Computed values

We ran r2SCAN on W (space group #223) (-0.5% uniaxial deformation along [110]) and found that its DOS within ~0.2 eV of EF is 0.285 states/eV per atom, its E(ε) − E(0) is 0.416 meV per atom and its stress along the uniaxial loading direction (positive for tension) is -1.669 GPa. When TiIr₂Ga (space group #139) (-1% uniaxial deformation along [001]) is calculated with LDA, the DOS within ~0.2 eV of EF is 0.254 states/eV per atom and the average Fermi velocity is 7.086 10⁵ m/s. When CoCuPd₈ (space group #65) is calculated with vdW-DF, the DOS within ~0.2 eV of EF is 1.559 states/eV per atom, the spin polarization near EF is -41.15 % and the largest local magnetic moment (spin contribution) is 2.068 Bohr magnetons. When DyCu₂Pb (space group #225) is calculated with PBEsol+U, the DOS within ~0.2 eV of EF is 1.994 states/eV per atom, the average Fermi velocity is 1.299 10⁵ m/s, the spin polarization near EF is -87.34 % and the largest local magnetic moment (spin contribution) is 4.770 Bohr magnetons. We ran PBEsol on HfTiSi (space group P4/nmm) and found that its DOS within ~0.2 eV of EF is 0.797 states/eV per atom, its polycrystalline shear modulus in the Voigt-Reuss-Hill approximation is 69.54 GPa, its Young's modulus (Voigt–Reuss–Hill average) is 180.3 GPa, its C11 is 186.1 GPa, its C12 is 141.8 GPa and its C13 is 92.93 GPa. When TiNi₄Ga (space group #216) is calculated with LDA, the DOS within ~0.2 eV of EF is 0.900 states/eV per atom. We ran PBEsol on PdPtIn₃ (space group #10) and found that its DOS within ~0.2 eV of EF is 0.262 states/eV per atom. When Fe4TiSi3 (space group P4/mmm) (+2% biaxial strain in the (001) plane, other dimensions held) is calculated with PBEsol, the DOS within ~0.2 eV of EF is 0.284 states/eV per atom, the E(ε) − E(0) is 15.26 meV per atom and the average in-plane stress (tensile positive) is 11.26 GPa. When ordered In₂Se₀.₅S₀.₅ (space group #38) (+1.5% equibiaxial strain in (001), other strain components zero) is calculated with PBEsol, the DOS within ~0.2 eV of EF is 0.253 states/eV per atom, the E(ε) − E(0) is 2.460 meV per atom and the average in-plane stress (tensile positive) is 1.097 GPa. When Lu3SeS2 (space group P-3m1) is calculated with r2SCAN+SOC, the DOS within ~0.2 eV of EF is 0.430 states/eV per atom. When TaW₃Mo₄ (space group #25) is calculated with HSEsol, the DOS within ~0.2 eV of EF is 0.382 states/eV per atom. We ran r2SCAN-L on NbRuNiAl (space group I-4m2) and found that its DOS within ~0.2 eV of EF is 0.640 states/eV per atom and its average Fermi velocity is 2.277 10⁵ m/s.